{"formula": "MnCo10B3", "sg": "Fm-3m", "xc": "DFT-r2SCAN", "magnetic moment [μB per atom]": 1.24}
{"formula": "Cr23C6", "sg": "Fm-3m", "xc": "BLYP", "magnetic moment [μB per atom]": 0.00}
{"formula": "Gd3GaO6", "sg": "Cmc21", "xc": "DFT-r2SCAN", "remark": "the magnetic order is undecided", "magnetic moment [μB per atom]": 0.00}
{"formula": "Be7Sn9As16", "sg": "I-4", "xc": "r2SCANh", "magnetic moment [μB per atom]": 0.00}